DFT (PBEsol) predicts that O3 Ti1 (P6_3/mmc, no. 194) has a volume of the conventional unit cell of 110.3 Å³ and a number of atoms in the cell of 8.
LAK predicts that Al1 La1 Mg1 Y1 (F-43m, no. 216) has a cell volume (Z = 4) of 444.9 Å³.
DFT (r2SCAN) gives TaFePd6 (P4/mmm) a volume of the unit cell of 118.5 Å³, a number of atoms in the cell of 8 and a volume per atom of 14.81 Å³.
DFT (PBEsol) gives chalcopyrite MgGeAs2 a cell volume V of 393.6 Å³, a number of formula units Z of 4 and a volume per atom of 24.60 Å³.
PBE+U predicts that Co1 O3 Rh1 (Cmcm, no. 63) has a unit-cell volume of 219.6 Å³, a number of atoms in the cell of 20 and a volume per atom of 10.98 Å³.
DFT (PBE) gives Bi2 Sr2 Zn1 (Ibam, no. 72) a unit cell volume of 686.9 Å³ and a number of formula units Z of 4.
MACE-MPA-0 (machine-learned potential) predicts that Hf4 Mo1 (R-3m, no. 166) has a cell volume (hexagonal axes, Z = 3) of 313.0 Å³.
DFT (PBE) gives Ge3 S1 Te2 (P3m1, no. 156) a unit cell volume (Z = 1) of 153.8 Å³.
DFT (LDA) predicts that Ba1 O4 Y2 (Fd-3m, no. 227) has a unit cell volume of 940.5 Å³ and a number of formula units Z of 8.
GAM predicts that Ge1 Li2 Se2 Te1 (Imm2, no. 44) has a unit-cell volume of 333.8 Å³, a number of formula units Z of 2 and a volume per atom of 27.82 Å³.
AM05 predicts that Ag2 Cu1 O4 Si1 (I-4, no. 82) has a cell volume V of 204.4 Å³ and a number of atoms in the cell of 16.
DFT (r2SCAN) gives LaScSe2 (R-3m) a unit cell volume (hexagonal axes, 12 atoms) of 289.8 Å³ and a volume per atom of 24.15 Å³.
DFT (PBEsol) predicts that Ba3 S2 Se1 (P-6m2, no. 187) has a unit cell volume of 196.4 Å³, a number of formula units Z of 1 and a volume per atom of 32.73 Å³.
DFT (PBE) gives Ag2 Mg1 S4 Si1 (Pmn2_1, no. 31) a volume of the conventional unit cell of 353.7 Å³ and a number of atoms in the cell of 16.
DFT (r2SCAN) gives Co2Ga3Sn (Fmm2) a cell volume of 371.5 Å³ and a number of formula units Z of 4.
r²SCAN+rVV10 gives La3 Se3 Sn1 (P4/nmm, no. 129) a unit-cell volume of 398.7 Å³, a number of formula units Z of 2 and a volume per atom of 28.48 Å³.
vdW-DF predicts that Ga1 La1 O3 (I4/mcm, no. 140) has a conventional cell volume of 252.9 Å³, a number of atoms in the cell of 20 and a volume per atom of 12.65 Å³.
PET-MAD-S 1.6 (machine-learned potential) gives Co1 Fe1 Mn2 (Amm2, no. 38) a conventional cell volume of 162.8 Å³ and a number of atoms in the cell of 16.
DFT (LDA) gives CaRhAl5 (P4/mmm) a cell volume (7 atoms) of 122.4 Å³.
DFT (LDA) gives Ge1 Si5 (P3m1, no. 156) a volume of the unit cell of 120.8 Å³ and a number of formula units Z of 1.
LAK gives Al2 In1 N5 Sc2 (I4mm, no. 107) a unit cell volume of 216.4 Å³ and a number of formula units Z of 2.
DFT (r2SCAN) gives Co3 Ga2 Y1 (Cmmm, no. 65) a cell volume V (12 atoms) of 181.2 Å³.
SevenNet-0 (machine-learned potential) gives Cr2GaC MAX phase a unit cell volume of 89.56 Å³, a number of formula units Z of 2 and a volume per atom of 11.20 Å³.
DFT (r2SCAN) gives As1 Ge2 Mg2 P3 (C2, no. 5) a unit cell volume of 362.6 Å³ and a number of formula units Z of 2.